We ran MACE-MPA-0 (machine-learned potential) on cubic BaSrFeBiSe<sub>6</sub> in F-43m, No. 216 and found that its unit cell volume is 1155 Å³ and its number of atoms in the cell is 40. When MgAuAs in P63mc is calculated with r2SCAN, the unit cell volume (Z = 2) is 117.7 Å³ and the volume per atom is 19.62 Å³. We ran r2SCAN0 on orthorhombic Ca<sub>5</sub>Hg<sub>6</sub>O<sub>11</sub> in Cmcm, No. 63 and found that its cell volume V is 1842 Å³ and its number of atoms in the cell is 88. When LaCr2SiN in Cmcm is calculated with r2SCAN, the volume of the conventional unit cell is 321.2 Å³, the number of atoms in the cell is 20 and the volume per atom is 16.06 Å³.